Calculated properties

* Au2Zn2Ga (Pmmn, No. 59): DFT (r2SCAN) unit cell volume (10 atoms) 175.3 Å³, volume per atom 17.53 Å³
* Ir4Bi3SbP4 (P1, No. 1): hybrid DFT (HSE06) cell volume 230.3 Å³, number of atoms in the cell 12
* ZrGeSi (F222, No. 22): DFT-PBEsol cell volume V (Z = 8) 405.8 Å³, volume per atom 16.91 Å³
* Sc4GeSe2Te (P2/m, No. 10): DFT-PBEsol unit cell volume 168.5 Å³, number of atoms in the cell 8, volume per atom 21.06 Å³